{"formula": "tin(IV) sulfide (SnS2)", "sg": "#122", "xc": "r2SCAN+rVV10", "average Bader charge of Sn [e]": 1.58, "average Bader charge of S [e]": -0.79}
{"formula": "CaPbGeO5", "sg": "#15", "xc": "DFT-r2SCAN", "average Bader charge of Ca [e]": 1.66, "average Bader charge of Pb [e]": 2.22, "average Bader charge of Ge [e]": 2.43, "average Bader charge of O [e]": -1.26}